Task: estimate the G₀W₀@r2SCAN result for BaSbF₅ (Pbcm) (gap: G0W0).
Answer: computed Eg^dir (G0W0, no excitonic effects) 8.21 eV